At the r2SCAN+rVV10 level, triclinic Sb3SeS3 (P-1, No. 2) shows a formation energy of -0.20 eV per atom. At the DFT (LDA) level, antiperovskite Sc3AlC shows a formation energy of -0.63 eV per atom. According to DFT (r2SCAN), NbSb (P213) has a formation energy of -0.23 eV per atom. According to hybrid DFT (HSE06), cubic LaCd3 (Fm-3m, No. 225) has a formation energy of -0.38 eV per atom.